{"compound": "triclinic Ba1 Bi7 O24 Ti6", "space_group": "P1", "method": "r2SCAN", "elastic constant (C11) [GPa]": 217, "elastic constant (C12) [GPa]": 30.8, "elastic constant (C13) [GPa]": 63.5, "elastic constant (C22) [GPa]": 180, "elastic constant (C23) [GPa]": 51.9, "elastic constant (C33) [GPa]": 110}
{"compound": "hexagonal Si5 Sr3", "space_group": "P-62m", "method": "r2SCAN", "elastic constant (C11) [GPa]": 108, "elastic constant (C12) [GPa]": 25.5, "elastic constant (C13) [GPa]": 22.5, "elastic constant (C33) [GPa]": 90.2, "elastic constant (C44) [GPa]": 34.6}
{"compound": "monoclinic Pt1 Se4", "space_group": "P21/c", "method": "r²SCAN+rVV10", "elastic constant (C11) [GPa]": 47.6, "elastic constant (C12) [GPa]": 17.1, "elastic constant (C13) [GPa]": 9.5, "elastic constant (C22) [GPa]": 114, "elastic constant (C23) [GPa]": 37.9, "elastic constant (C33) [GPa]": 93.1}
{"compound": "monoclinic Ag1 Ba4 Ir3", "space_group": "Pm", "method": "r2SCAN", "elastic constant (C44) [GPa]": 15.4, "elastic constant (C55) [GPa]": 14.5, "elastic constant (C66) [GPa]": 17.0, "elastic constant (C15) [GPa]": -5.4, "elastic constant (C25) [GPa]": -1.5, "elastic constant (C35) [GPa]": 0.4}
{"compound": "tetragonal Sb5 Ti10 Zn1", "space_group": "I422", "method": "r2SCAN", "elastic constant (C11) [GPa]": 237, "elastic constant (C12) [GPa]": 98.3, "elastic constant (C13) [GPa]": 66.9, "elastic constant (C33) [GPa]": 199, "elastic constant (C44) [GPa]": 54.0, "elastic constant (C66) [GPa]": 85.1}
{"compound": "CaPtBi", "space_group": "Pnma", "method": "r2SCAN", "elastic constant (C44) [GPa]": 33.0, "elastic constant (C55) [GPa]": 29.8, "elastic constant (C66) [GPa]": 23.2}
{"compound": "clathrate-I Ba4Au3Ge20", "method": "r2SCAN", "elastic constant (C11) [GPa]": 98.9, "elastic constant (C12) [GPa]": 49.4, "elastic constant (C44) [GPa]": 34.8}
{"compound": "triclinic C28H34CuN4O6", "space_group": "P-1", "method": "r²SCAN+rVV10", "elastic constant (C11) [GPa]": 16.7, "elastic constant (C12) [GPa]": 12.2, "elastic constant (C13) [GPa]": 9.3, "elastic constant (C22) [GPa]": 19.0, "elastic constant (C23) [GPa]": 16.3, "elastic constant (C33) [GPa]": 49.6}
{"compound": "monoclinic C40H26Br2", "space_group": "C2", "method": "r²SCAN+rVV10", "elastic constant (C11) [GPa]": 23.7, "elastic constant (C12) [GPa]": 7.4, "elastic constant (C13) [GPa]": 7.2, "elastic constant (C22) [GPa]": 12.6, "elastic constant (C23) [GPa]": 7.9, "elastic constant (C33) [GPa]": 18.7}
{"compound": "monoclinic Cu1 Fe3 O16 P4", "space_group": "Pm", "method": "r²SCAN+U", "elastic constant (C11) [GPa]": 104, "elastic constant (C12) [GPa]": 1.8, "elastic constant (C13) [GPa]": 32.9, "elastic constant (C22) [GPa]": 199, "elastic constant (C23) [GPa]": 5.1, "elastic constant (C33) [GPa]": 136}
{"compound": "tetragonal As1 Ba1 Cu1 F1", "space_group": "P4/nmm", "method": "r2SCAN", "elastic constant (C11) [GPa]": 121, "elastic constant (C12) [GPa]": 27.4, "elastic constant (C13) [GPa]": 46.9, "elastic constant (C33) [GPa]": 78.3, "elastic constant (C44) [GPa]": 38.2, "elastic constant (C66) [GPa]": 22.2}
{"compound": "K2LaAcO4", "space_group": "P2/m", "method": "r2SCAN", "elastic constant (C11) [GPa]": 157, "elastic constant (C12) [GPa]": 56.0, "elastic constant (C13) [GPa]": 30.9, "elastic constant (C22) [GPa]": 154, "elastic constant (C23) [GPa]": 31.2, "elastic constant (C33) [GPa]": 84.7}
{"compound": "monoclinic Ca3 Ga8 Pt3", "space_group": "C2/m", "method": "r2SCAN", "elastic constant (C11) [GPa]": 132, "elastic constant (C12) [GPa]": 64.0, "elastic constant (C13) [GPa]": 57.5, "elastic constant (C22) [GPa]": 152, "elastic constant (C23) [GPa]": 73.7, "elastic constant (C33) [GPa]": 157}
{"compound": "Ca3Au2Si4", "space_group": "C2/m", "method": "r2SCAN", "elastic constant (C44) [GPa]": 45.7, "elastic constant (C55) [GPa]": 57.7, "elastic constant (C66) [GPa]": 43.3, "elastic constant (C15) [GPa]": -18.3, "elastic constant (C25) [GPa]": -22.6, "elastic constant (C35) [GPa]": -28.0}
{"compound": "orthorhombic Ag1 Ge1 S4 Sn1", "space_group": "Imma", "method": "r2SCAN", "elastic constant (C11) [GPa]": 84.3, "elastic constant (C12) [GPa]": 47.5, "elastic constant (C13) [GPa]": 56.4, "elastic constant (C22) [GPa]": 115, "elastic constant (C23) [GPa]": 64.7, "elastic constant (C33) [GPa]": 77.4}
{"compound": "orthorhombic Cl3 N1 Nd2", "space_group": "Pbcn", "method": "r2SCAN", "elastic constant (C11) [GPa]": 98.8, "elastic constant (C12) [GPa]": 43.2, "elastic constant (C13) [GPa]": 36.1, "elastic constant (C22) [GPa]": 96.2, "elastic constant (C23) [GPa]": 21.9, "elastic constant (C33) [GPa]": 107}
{"compound": "tetragonal Au4 Ti1 Zn3", "space_group": "P4/mmm", "method": "r2SCAN", "elastic constant (C11) [GPa]": 200, "elastic constant (C12) [GPa]": 80.5, "elastic constant (C13) [GPa]": 135, "elastic constant (C33) [GPa]": 141, "elastic constant (C44) [GPa]": 51.9, "elastic constant (C66) [GPa]": 7.9}
{"compound": "monoclinic nickel monogermanide", "space_group": "C2/m", "method": "r2SCAN", "elastic constant (C11) [GPa]": 215, "elastic constant (C12) [GPa]": 103, "elastic constant (C13) [GPa]": 97.2, "elastic constant (C22) [GPa]": 278, "elastic constant (C23) [GPa]": 117, "elastic constant (C33) [GPa]": 265}
{"compound": "C22H24O16Pr2", "space_group": "P-1", "method": "r²SCAN+rVV10", "elastic constant (C44) [GPa]": 11.6, "elastic constant (C55) [GPa]": 1.8, "elastic constant (C66) [GPa]": 6.8, "elastic constant (C14) [GPa]": -3.9, "elastic constant (C15) [GPa]": -2.6, "elastic constant (C16) [GPa]": -0.2}
{"compound": "orthorhombic C2 Mn2 Y1", "space_group": "Fddd", "method": "r2SCAN", "elastic constant (C44) [GPa]": 57.4, "elastic constant (C55) [GPa]": 73.8, "elastic constant (C66) [GPa]": 70.4}
{"compound": "triclinic C12H18Dy2N2NiO20", "space_group": "P-1", "method": "r²SCAN+U+rVV10", "elastic constant (C45) [GPa]": -0.4, "elastic constant (C46) [GPa]": 0.5, "elastic constant (C56) [GPa]": 1.8}
{"compound": "hexagonal lithium decahydrodecaborate", "space_group": "P6422", "method": "r2SCAN", "elastic constant (C11) [GPa]": 29.3, "elastic constant (C12) [GPa]": 9.3, "elastic constant (C13) [GPa]": 11.5, "elastic constant (C33) [GPa]": 43.7, "elastic constant (C44) [GPa]": 5.9}
{"compound": "monoclinic F4 Fe1 Mn1", "space_group": "P21/c", "method": "r²SCAN+U", "elastic constant (C46) [GPa]": -21.3}
{"compound": "orthorhombic ordered Hf0.5Zr1.5Si", "space_group": "Fmm2", "method": "r2SCAN", "elastic constant (C44) [GPa]": 85.8, "elastic constant (C55) [GPa]": 120, "elastic constant (C66) [GPa]": 119}